First-principles data

* Ni2.25Fe0.75P in I-4, random alloy: r2SCAN mean magnitude of m$_{s}$(Ni) inside atomic spheres 0.14 μB, mean magnitude of m$_{s}$(Fe) inside atomic spheres 2.52 μB
* cubic ordered ZnTe$_{0.125}$Se$_{0.875}$ in F-43m, Se antisite on the Te site, in the growth regime where the defect forms most readily: r²SCAN with HSE06 band edges (remark: Its formation energy is below zero at every Fermi level, so either the crystal takes up this defect in bulk, or a competing phase that would limit it isn't listed) energy of defect formation with the Fermi level at the gap centre -0.25 eV
* hexagonal YZr$_{2}$Ga$_{6}$ in P6/mmm: r2SCAN real part of the dielectric constant at a wavelength of 633 nm 3.6, Im(ε) at 633 nm 21
* Ag2GaAlO4 in P-3m1: r2SCAN atomic volume 11.5 Å3/atom
* orthorhombic ordered FeGa$_{0.25}$Al$_{0.75}$ in Pmmm, neutral vacant Fe site, 1a site (0, 0, 0), Fe-rich conditions: r2SCAN formation energy of the unrelaxed defect 1.15 eV, change in net magnetisation 2.7 μB
* orthorhombic BaAl$_{2}$Se$_{4}$(010) surface in Cccm, a half layer of Ba termination above Se: r²SCAN+rVV10 displacement of surface barium atoms away from the middle of the slab -0.51 Å
* chalcopyrite AgGaTe$_{2}$: r²SCAN+SOC (remark: The undoped crystal's own electrons and holes change the coefficient by 10 μV/K or more up to 10¹⁸ per cm³ at 900 K, and the second set's often at heavier doping and lower temperature too. Those values hang on the gap, and on giving electrons and holes the same relaxation time. r2SCAN usually makes a gap too narrow. HSE06 gives these bands a gap of 1.05 eV) intrinsic Seebeck coefficient at 600 K with DOS scattering -528 uV/K, intrinsic Seebeck coefficient at 900 K with DOS scattering -352 uV/K
* triclinic CaCr$_{2}$(PO$_{4}$)$_{2}$(001) surface in P-1, a half layer of Cr termination above O, from the bulk band edges: r²SCAN+U CBM depth below vacuum 2.98 eV